Simulation summary

Q: What does r²SCAN+rVV10 give for rhombohedral Sr3La3ScTe8 (R-3m)?
A: The bulk modulus B0 is 41 GPa.

Q: What does r²SCAN+U+rVV10 give for Rb3AgCo2Cl8 (P-3m1)?
A: The me* is 9.40 m_0.